Computed values

| compound | symmetry | case | method | remark | result |
|---|---|---|---|---|---|
| Li6CrO5Br | I-4m2 | - | r2SCAN+U | - | mean atomic spin moment of chromium including its induced spin density 1 μ_B |
| Ba2Nb2O7 | Cmc21 | missing Ba atom (VBa), 4a site (0, 0.05, 0), most favorable growth conditions for the defect | r2SCAN with HSE06 band edges | - | defect formation energy E^f for a mid-gap Fermi level 1.33 eV |
| Sr2Pd3CuBi4 | P-4m2 | -1.6% strain applied along the [100] axis | HISS | doubtful | total energy per atom referenced to zero strain 0.523 meV atom⁻¹ |
| RbCr4TiSe8 | C2/m | - | r2SCAN meta-GGA | - | PDOS(E_F) of chromium 3d orbitals per eV per atom of Cr 0.18; PDOS(E_F) of titanium 3d orbitals per eV per atom of Ti 0.73; PDOS(E_F) of selenium 4p orbitals per eV per atom of Se 0.057 |